[HSE06 with spin-orbit coupling] Ga₃InSb₄ (space group P-43m, No. 215): HSE06 band gap including spin–orbit coupling = 0.27 eV, E_inv (HSE06, negative for inverted bands) = 0.27 eV